Computed values

Task: estimate the r2SCAN + spin-orbit coupling result for hole carriers in cubic V3Zn2N in P4132 (remark: The undoped crystal's own electrons and holes change the coefficient by 10 μV/K or more up to 10²¹ per cm³ at 300 K, up to 10²¹ at 600 K and up to 10²¹ at 900 K, and the second set's often at heavier doping and lower temperature too. Those values, of which some even have their sign reversed, hang on the overlap, and on giving electrons and holes the same relaxation time. r2SCAN can close a real gap. HSE06 gives these bands no gap).
Answer: S (900 K, doping 1e+18 cm⁻³) 1 μV K⁻¹, S (900 K, doping 1e+19 cm⁻³) 1 μV K⁻¹, S (900 K, doping 1e+20 cm⁻³) 3 μV K⁻¹ and S (900 K, doping 1e+21 cm⁻³) 20 μV K⁻¹